M06-2X predicts that Th2N2Se (P-3m1) has a calculated smallest direct gap of 4.931 eV.

r2SCAN+rVV10 with HSE06 band edges gives a P-31c Ti3O(0001) contact on Fm-3m MgS(100) (remark: this method failed a lab check: a barrier's change between two metals on one substrate) an electron injection barrier of 0.105 eV and a hole injection barrier of 3.73 eV.

DFT-r2SCAN gives ZrTi4N (C2/c) (remark: metallic, and in good metals electrons carry most of the heat) a bulk modulus divided by modulus of rigidity of 2.01, a longitudinal wave velocity of 6.61 km/s, a vt of 3.61 km/s, an average acoustic velocity of 4.03 km/s, a Debye temperature (ΘD) of 476 K and a κ_min of 1.2 W/m-K.

DFT-r2SCAN gives molybdenum diphosphide (C2/m) (remark: metallic, and in good metals electrons carry most of the heat) a Wiedemann–Franz estimate of κe at room temperature of 15 W/m-K, a bulk modulus divided by modulus of rigidity of 1.48, a longitudinal wave velocity of 7.69 km/s, a vt of 4.58 km/s, an average acoustic velocity of 5.07 km/s, a Debye temperature (ΘD) of 617 K and a κ_min of 1.6 W/m-K.